ScPd₂Si₂ (space group I4/mmm), element: Sc
functional: a learned potential, harmonic, at constant volume, on a structure that the potential relaxed and DFT didn't
harmonic heat capacity at 298 K by a learned potential: 112.5 J/(mol K)